Computed values

HSE12+SOC gives TiBaAs$_{2}$O$_{8}$ (space group #12) a calculated smallest direct gap of 5.012 eV. r2SCAN + spin-orbit coupling predicts that SrAg2SnSe4 (space group I222) (remark: The undoped crystal's own electrons and holes change the coefficient by 10 μV/K or more up to 10¹⁸ per cm³ at 300 K, up to 10¹⁹ at 600 K and up to 10¹⁹ at 900 K, and the second set's often at heavier doping and lower temperature too. Those values hang on the gap, and on giving electrons and holes the same relaxation time. r2SCAN usually makes a gap too narrow. HSE06 gives these bands a gap of 0.62 eV) has a c-axis Seebeck coefficient α$_{c}$ (undoped, T = 300 K) of -150 uV/K, a c-axis Seebeck coefficient α$_{c}$ (undoped, T = 600 K) of -98 uV/K and a c-axis Seebeck coefficient α$_{c}$ (undoped, T = 900 K) of -69 uV/K. r2SCAN+rVV10 predicts that Sn$_{2}$Ba$_{2}$As$_{2}$P (space group #12) has an unscreened free-electron (Drude) plasma energy of 2.06 eV, a lowest principal unscreened plasma frequency of 1.07 eV, an energy of the lowest-lying plasmon of 11.49 eV, a percentage of solar radiation absorbed by an opaque slab of 61 %, a visible transmittance T$_{vis}$ at a film thickness of 10 nm of 33 % and a spectral width of the hyperbolic regime of 0.22 eV. DFT-HSE06 predicts that BaCaMo4O8 (space group Amm2, No. 38) (ε_[001] = +2.4%, uniaxial) has a N(E) within ~0.4 eV of E$_{F}$ of 0.183 states/eV per atom, a strain energy per atom of 5.899 meV/atom and a uniaxial stress (tension positive) of 6.779 GPa. DFT-r2SCAN gives GaMg$_{6}$Si (space group #38) a V$_{zz}$ at the Ga nucleus of -7.08 ×10²¹ V/m², a quadrupole asymmetry parameter for gallium of 0.68, an absolute value of eQV_zz/h at the gallium nucleus of 29.3 MHz, a highest Ga NQR frequency of 15.7 MHz, a V$_{zz}$ at the Si nucleus of -2.13 ×10²¹ V/m² and a quadrupole asymmetry parameter for silicon of 1. DFT-r2SCAN gives Al$_{3}$AgTi$_{2}$ (space group #166) (remark: metallic, and in good metals electrons carry most of the heat) a Pugh's ductility index (B/G) of 1.47, a longitudinal elastic wave velocity (v$_{l}$) of 6.88 km/s, a shear wave velocity of 4.11 km/s, an average acoustic velocity of 4.55 km/s, a Debye temperature (Θ$_{D}$) of 535 K and a minimum phonon thermal conductivity of 1.3 W/m-K. DFT-PBEsol gives LiS8 (space group Cm) (at 1.5 GPa) an atomic volume of 19.5 Å³ per atom. DFT-r2SCAN predicts that In$_{3}$ScLa$_{2}$ (space group #123) has a bare plasma frequency ω$_{pl}$ of 3.17 eV, an rms band velocity at the Fermi level of 4.18 ×10⁵ m/s, a λ × ρ$_{0}$ of 24.7 ×10⁻¹⁶ Ω m², a smallest principal plasma frequency of 2.53 eV, a maximum plasma frequency of 3.45 eV and a best-axis ρλ of 20.9 ×10⁻¹⁶ Ω m². DFT-r2SCAN predicts that Ga$_{3}$PtRh (space group #71) has an elastic constant C$_{11}$ of 188 GPa, an elastic constant C$_{12}$ of 145 GPa, an elastic constant C$_{13}$ of 128 GPa, an elastic constant C$_{22}$ of 198 GPa, an elastic constant C$_{23}$ of 120 GPa and an elastic constant C$_{33}$ of 223 GPa. DFT-HSE06 predicts that a neutral Mn vacancy in MnPdP (space group P-62m) (27-atom cell, from the pure elements) (remark: doubtful: it includes the strain energy of another functional's geometry) has an energy of formation of -0.01 eV. DFT-PBEsol gives CoBaC$_{2}$O$_{6}$ (space group #166) (ferromagnetic (10-11) sheets with alternating magnetization) a maximum atom-resolved spin moment of 2.519 μB and an energy difference ΔE relative to the calculation started from ferromagnetic (FM) order of -52.96 meV per Co atom. DFT-r2SCAN gives V2S3 (space group P-1) a vib. free energy (50 K) of 45 meV/atom, a vib. free energy (100 K) of 43 meV/atom, a vib. free energy (200 K) of 31 meV/atom, a vib. free energy (298 K) of 10 meV/atom, a vib. free energy (600 K) of -96 meV/atom and a vib. free energy (1000 K) of -295 meV/atom.